Calculated properties

According to r²SCAN+rVV10, monoclinic SrCaSb4 [Pm] has an antimony 5s occupation number per atom of 1.8, an antimony 5s band centre (filled states only, Fermi level at zero) of -9.56 eV, an antimony 5p occupation number per atom of 3.8 and an antimony 5p band centre (filled states only, Fermi level at zero) of -2.96 eV.

According to r²SCAN+rVV10 with HSE06 band edges, V_Mg in rhombohedral MgCdTeSe [R3m] (in the growth that favours it most) (remark: further charges may be stable) has a formation energy with the Fermi level at midgap of 0.80 eV.

At the r²SCAN with HSE06 band edges level, As_O in B-Ta2O5 (site 8f at 0.11 0.45 0.97, in the growth that favours it most) (remark: further charges may be stable) shows an energy of formation for net charge +3 with the electron chemical potential at the VBM of -6.31 eV, an energy of formation for net charge +2 with the electron chemical potential at the VBM of -2.37 eV, an energy of formation for net charge 0 with the electron chemical potential at the VBM of 4.52 eV and an energy of formation for net charge -1 with the electron chemical potential at the VBM of 8.02 eV.

According to r²SCAN, KAg3Mg4F12 [Im-3] has a stiffness coefficient c11 of 146 GPa, a stiffness coefficient c12 of 62.9 GPa and a stiffness coefficient c44 of 42.2 GPa.